Simulation summary

When GaRh3O6 (space group R3) (temperature: 900, bands: hse06, carriers: electrons, doping: 19) is calculated with phonons at Γ and the response to a field (r2SCAN), the static dielectric constant used in AMSET is 13.8 and the effective polar phonon energy is 57 meV.

When Cu$_2$Sr$_5$O$_8$ (space group No. 139) is calculated with phonons at Γ and the response to a field (r2SCAN+U), the static dielectric constant used in AMSET is 13.9 and the effective polar phonon energy is 44 meV.

When ScAgTe$_2$ (space group No. 156) (temperature: 900, bands: hse06, carriers: electrons, doping: 19) is calculated with phonons at Γ and the response to a field (r2SCAN), the static dielectric constant used in AMSET is 19.6 and the effective polar phonon energy is 26 meV.

When TlBiS4 (space group Pcca) (temperature: 900, bands: hse06, carriers: electrons, doping: 19) is calculated with phonons at Γ and the response to a field (r2SCAN+rVV10), the static dielectric constant used in AMSET is 39.6 and the effective polar phonon energy is 20 meV.

When Sc2MoO6 (space group P321) (temperature: 900, bands: hse06, carriers: electrons, doping: 19) is calculated with phonons at Γ and the response to a field (r2SCAN+U), the static dielectric constant used in AMSET is 37.3 and the effective polar phonon energy is 71 meV.

We ran phonons at Γ and the response to a field (r2SCAN) on Mg$_3$SeS$_2$ (space group No. 164) (temperature: 900, bands: hse06, carriers: holes, doping: 19) and found that its static dielectric constant used in AMSET is 15.2 and its effective polar phonon energy is 46 meV.

When BiAuSr$_2$ (space group No. 225) (temperature: 600, bands: hse06, carriers: electrons, doping: 19) is calculated with phonons at Γ and the response to a field (r2SCAN+rVV10), the static dielectric constant used in AMSET is 32.6 and the effective polar phonon energy is 14 meV.

When SnAgLa$_3$Se$_7$ (space group No. 173) is calculated with phonons at Γ and the response to a field (r2SCAN+rVV10), the static dielectric constant used in AMSET is 16.6 and the effective polar phonon energy is 22 meV.

When W$_2$OsTe$_4$ (space group No. 2) (temperature: 600, bands: hse06, carriers: holes, doping: 19) is calculated with phonons at Γ and the response to a field (r2SCAN), the static dielectric constant used in AMSET is 16.2 and the effective polar phonon energy is 19 meV.

We ran phonons at Γ and the response to a field (r2SCAN+rVV10) on MgZn4Te5 (space group I-4) (temperature: 900, bands: hse06, carriers: electrons, doping: 19) and found that its static dielectric constant used in AMSET is 9.6 and its effective polar phonon energy is 27 meV.

When Pb$_4$SrSe$_5$ (space group No. 139) (temperature: 600, bands: hse06, carriers: electrons, doping: 19) is calculated with phonons at Γ and the response to a field (r2SCAN+rVV10), the static dielectric constant used in AMSET is 124.2 and the effective polar phonon energy is 18 meV.

We ran phonons at Γ and the response to a field (r2SCAN+rVV10) on BiInTe (space group Pnma) and found that its static dielectric constant used in AMSET is 18.3 and its effective polar phonon energy is 17 meV.

We ran phonons at Γ and the response to a field (r2SCAN) on GaInAu$_2$Te$_4$ (space group No. 82) and found that its static dielectric constant used in AMSET is 10.7 and its effective polar phonon energy is 14 meV.